{"formula": "LaCu2Sb2O4Se2", "sg": "I4/mmm", "xc": "r²SCAN+rVV10", "field gradient Vzz (O) [×10²¹ V/m²]": 8.90, "field gradient's asymmetry (O)": 0.87, "quadrupole coupling size (O) [MHz]": 5.51, "highest NQR line (O) [MHz]": 1.49, "field gradient Vzz (Se) [×10²¹ V/m²]": -6.25, "field gradient's asymmetry (Se)": 0.00}
{"formula": "LaCoNiP2", "sg": "I-4m2", "xc": "r²SCAN", "field gradient Vzz (La) [×10²¹ V/m²]": -0.70, "field gradient's asymmetry (La)": 0.00, "quadrupole coupling size (La) [MHz]": 3.49, "highest NQR line (La) [MHz]": 0.747, "field gradient Vzz (Co) [×10²¹ V/m²]": -2.98, "field gradient's asymmetry (Co)": 0.00}
{"formula": "Zr₃GeTe₃", "sg": "I4₁32", "xc": "r²SCAN+rVV10", "field gradient Vzz (Zr) [×10²¹ V/m²]": 1.72, "field gradient's asymmetry (Zr)": 0.39, "quadrupole coupling size (Zr) [MHz]": 7.32, "highest NQR line (Zr) [MHz]": 2.13, "field gradient Vzz (Ge) [×10²¹ V/m²]": 0.32, "field gradient's asymmetry (Ge)": 0.00}
{"formula": "BaAl2", "sg": "Imma", "xc": "r²SCAN", "field gradient Vzz (Ba) [×10²¹ V/m²]": 10.3, "field gradient's asymmetry (Ba)": 0.65, "quadrupole coupling size (Ba) [MHz]": 58.7, "highest NQR line (Ba) [MHz]": 31.4, "field gradient Vzz (Al) [×10²¹ V/m²]": -0.33, "field gradient's asymmetry (Al)": 0.14}
{"formula": "Na₃Tl₅I₈", "sg": "R3̄m", "xc": "r²SCAN+rVV10", "field gradient Vzz (Na) [×10²¹ V/m²]": -0.08, "field gradient's asymmetry (Na)": 0.78, "quadrupole coupling size (Na) [MHz]": 0.200, "highest NQR line (Na) [MHz]": 0.110}
{"formula": "SO₃", "sg": "P2₁/c", "xc": "r²SCAN+rVV10", "field gradient Vzz (S) [×10²¹ V/m²]": -10.9, "field gradient's asymmetry (S)": 0.42, "quadrupole coupling size (S) [MHz]": 18.3, "highest NQR line (S) [MHz]": 9.41}
{"formula": "Na₃GdBr₃Cl₃", "sg": "R3", "xc": "r²SCAN+rVV10", "field gradient Vzz (Gd) [×10²¹ V/m²]": 1.12, "field gradient's asymmetry (Gd)": 0.00, "quadrupole coupling size (Gd) [MHz]": 34.4, "highest NQR line (Gd) [MHz]": 17.2, "field gradient Vzz (Br) [×10²¹ V/m²]": 7.61, "field gradient's asymmetry (Br)": 0.76}
{"formula": "La₄SnGeTe₂", "sg": "P2/m", "xc": "r²SCAN+rVV10", "field gradient Vzz (Sn) [×10²¹ V/m²]": -2.41, "field gradient's asymmetry (Sn)": 0.62, "field gradient Vzz (Ge) [×10²¹ V/m²]": 1.16, "field gradient's asymmetry (Ge)": 0.81, "quadrupole coupling size (Ge) [MHz]": 5.50, "highest NQR line (Ge) [MHz]": 0.867}
{"formula": "La₃BO₃N₂", "sg": "Pnma", "xc": "r²SCAN", "field gradient Vzz (B) [×10²¹ V/m²]": 2.24, "field gradient's asymmetry (B)": 0.57, "quadrupole coupling size (B) [MHz]": 2.20, "highest NQR line (B) [MHz]": 1.16}
{"formula": "RbBa₂Mn₂F₁₁", "sg": "I4/mmm", "xc": "r²SCAN+U", "field gradient Vzz (Rb) [×10²¹ V/m²]": -3.68, "field gradient's asymmetry (Rb)": 0.00, "quadrupole coupling size (Rb) [MHz]": 11.9, "highest NQR line (Rb) [MHz]": 5.94, "field gradient Vzz (Ba) [×10²¹ V/m²]": -2.33, "field gradient's asymmetry (Ba)": 0.00}
{"formula": "BaSi₂", "sg": "P6/mmm", "xc": "r²SCAN", "field gradient Vzz (Ba) [×10²¹ V/m²]": -3.86, "field gradient's asymmetry (Ba)": 0.00, "quadrupole coupling size (Ba) [MHz]": 22.0, "highest NQR line (Ba) [MHz]": 11.0, "field gradient Vzz (Si) [×10²¹ V/m²]": -3.40, "field gradient's asymmetry (Si)": 0.00}
{"formula": "C₁₂H₁₅NO", "sg": "P2₁", "xc": "r²SCAN+rVV10", "field gradient Vzz (O) [×10²¹ V/m²]": -16.7, "field gradient's asymmetry (O)": 0.29, "quadrupole coupling size (O) [MHz]": 10.3, "highest NQR line (O) [MHz]": 3.06, "field gradient Vzz (N) [×10²¹ V/m²]": -7.97, "field gradient's asymmetry (N)": 0.06}
{"formula": "Mg₂Cu₃Al", "sg": "P6₃/mmc", "xc": "r²SCAN", "field gradient Vzz (Mg) [×10²¹ V/m²]": -0.20, "field gradient's asymmetry (Mg)": 0.00, "quadrupole coupling size (Mg) [MHz]": 0.953, "highest NQR line (Mg) [MHz]": 0.286, "field gradient Vzz (Cu) [×10²¹ V/m²]": -4.11, "field gradient's asymmetry (Cu)": 0.69}
{"formula": "Y5HfRh6", "sg": "Immm", "xc": "r²SCAN", "field gradient Vzz (Hf) [×10²¹ V/m²]": 1.93, "field gradient's asymmetry (Hf)": 0.47, "quadrupole coupling size (Hf) [MHz]": 157, "highest NQR line (Hf) [MHz]": 32.9}
{"formula": "Nb₁₂Au₃Al", "sg": "Pmmm", "xc": "r²SCAN", "field gradient Vzz (Al) [×10²¹ V/m²]": -0.49, "field gradient's asymmetry (Al)": 0.89, "quadrupole coupling size (Al) [MHz]": 1.75, "highest NQR line (Al) [MHz]": 0.470}
{"formula": "Sr₃Ag₂Ge₄", "sg": "C2/m", "xc": "r²SCAN", "field gradient Vzz (Ag) [×10²¹ V/m²]": 12.0, "field gradient's asymmetry (Ag)": 0.24}
{"formula": "Ti₅SiB₂", "sg": "I4/mcm", "xc": "r²SCAN", "field gradient Vzz (Si) [×10²¹ V/m²]": 1.29, "field gradient's asymmetry (Si)": 0.00, "field gradient Vzz (B) [×10²¹ V/m²]": 0.34, "field gradient's asymmetry (B)": 0.44, "quadrupole coupling size (B) [MHz]": 0.330, "highest NQR line (B) [MHz]": 0.171}
{"formula": "Nb6MnRh", "sg": "I4/mmm", "xc": "r²SCAN", "field gradient Vzz (Mn) [×10²¹ V/m²]": -4.85, "field gradient's asymmetry (Mn)": 0.00, "quadrupole coupling size (Mn) [MHz]": 38.7, "highest NQR line (Mn) [MHz]": 11.6, "field gradient Vzz (Rh) [×10²¹ V/m²]": -4.16, "field gradient's asymmetry (Rh)": 0.00}
{"formula": "MoSeS₃Cl", "sg": "P1̄", "xc": "r²SCAN+rVV10", "field gradient Vzz (Mo) [×10²¹ V/m²]": 3.67, "field gradient's asymmetry (Mo)": 0.66, "quadrupole coupling size (Mo) [MHz]": 1.95, "highest NQR line (Mo) [MHz]": 0.546, "field gradient Vzz (Se) [×10²¹ V/m²]": 52.2, "field gradient's asymmetry (Se)": 0.00}
{"formula": "LaScSn", "sg": "I4/mmm", "xc": "r²SCAN", "field gradient Vzz (La) [×10²¹ V/m²]": -0.44, "field gradient's asymmetry (La)": 0.00, "quadrupole coupling size (La) [MHz]": 2.22, "highest NQR line (La) [MHz]": 0.475, "field gradient Vzz (Sc) [×10²¹ V/m²]": 0.73, "field gradient's asymmetry (Sc)": 0.62}
{"formula": "RaPb₂O₂Te", "sg": "P2₁/m", "xc": "r²SCAN+rVV10", "field gradient Vzz (Ra) [×10²¹ V/m²]": 10.5, "field gradient's asymmetry (Ra)": 0.21, "field gradient Vzz (O) [×10²¹ V/m²]": 6.00, "field gradient's asymmetry (O)": 0.77, "quadrupole coupling size (O) [MHz]": 3.71, "highest NQR line (O) [MHz]": 1.02}
{"formula": "Nd3N2SeBr", "sg": "Pnma", "xc": "r²SCAN+rVV10", "field gradient Vzz (Se) [×10²¹ V/m²]": 3.21, "field gradient's asymmetry (Se)": 0.74, "field gradient Vzz (Br) [×10²¹ V/m²]": -4.92, "field gradient's asymmetry (Br)": 0.35, "quadrupole coupling size (Br) [MHz]": 36.7, "highest NQR line (Br) [MHz]": 18.7}
{"formula": "Rb₂KLaBr₆", "sg": "P2₁/c", "xc": "r²SCAN+rVV10", "field gradient Vzz (Rb) [×10²¹ V/m²]": -1.81, "field gradient's asymmetry (Rb)": 0.72, "quadrupole coupling size (Rb) [MHz]": 5.85, "highest NQR line (Rb) [MHz]": 3.17, "field gradient Vzz (K) [×10²¹ V/m²]": 0.61, "field gradient's asymmetry (K)": 0.37}
{"formula": "MnRuRh₆", "sg": "P4/mmm", "xc": "r²SCAN", "field gradient Vzz (Mn) [×10²¹ V/m²]": -0.73, "field gradient's asymmetry (Mn)": 0.54, "quadrupole coupling size (Mn) [MHz]": 5.86, "highest NQR line (Mn) [MHz]": 1.67, "field gradient Vzz (Ru) [×10²¹ V/m²]": 1.19, "field gradient's asymmetry (Ru)": 0.47}